{"compound": "Pb4Si3C", "space_group": "P3m1", "method": "DFT-r2SCAN", "cell volume V [Å³]": 216.7, "number of formula units Z": 1}
{"compound": "CdAlAsSe", "space_group": "R3m", "method": "DFT-PBEsol", "unit cell volume (hexagonal axes, Z = 3) [Å³]": 301.3, "volume per atom [Å³]": 25.11}
{"compound": "γ-GaSe", "space_group": "R3m", "method": "DFT (LDA)", "volume of the conventional unit cell (hexagonal axes, Z = 6) [Å³]": 281.9}
{"compound": "CaCu3Mn2Ru2O12", "space_group": "C2/m", "method": "DFT-r2SCAN", "unit cell volume (Z = 2) [Å³]": 392.0}
{"compound": "EuO", "space_group": "Fm-3m", "method": "DFT-PBE", "unit cell volume [Å³]": 129.3, "number of atoms in the cell": 8, "volume per atom [Å³]": 16.16}
{"compound": "TiAg", "space_group": "P4/nmm", "method": "DFT-PBEsol", "unit cell volume [Å³]": 65.55, "number of atoms in the cell": 4}
{"compound": "Ca3Ag3PSb2", "space_group": "P-62m", "method": "BEEF-vdW", "unit cell volume [Å³]": 219.2, "number of atoms in the cell": 9}
{"compound": "ZrCl2", "space_group": "P-1", "method": "r2SCAN+rVV10", "unit cell volume [Å³]": 425.5, "number of atoms in the cell": 18}